Simulation summary

Compound & Symmetry & Method & Result \\
\hline
tetragonal HfCrIr$_2$ & P4/mmm & r²SCAN & wavelength of the dip in R(λ) 500 nm; reflectivity at the bottom of the spectral dip 47 % \\
hexagonal Ba$_2$Ca$_{12}$Ga$_7$ & P-6 & r²SCAN & Ba 5d projected DOS at the Fermi level (states/eV per Ba atom) 0.46; Ca 3d projected DOS at the Fermi level (states/eV per Ca atom) 0.31; Ga 4s projected DOS at the Fermi level (states/eV per Ga atom) 0.010; Ga 4p projected DOS at the Fermi level (states/eV per Ga atom) 0.95 \\
trigonal ZrCuAu$_2$Zn$_2$ & P-3m1 & r²SCAN & Zr 4d projected DOS at the Fermi level (states/eV per Zr atom) 1.96; Cu 3d projected DOS at the Fermi level (states/eV per Cu atom) 0.11; Au 5d projected DOS at the Fermi level (states/eV per Au atom) 0.13; Zn 3d projected DOS at the Fermi level (states/eV per Zn atom) 0.013 \\
monoclinic CuAg$_4$Sn & C2/m & BEEF-vdW & near-Fermi-level density of states (DOS, window half-width ≈ 0.2 eV) 0.281 states/eV per atom \\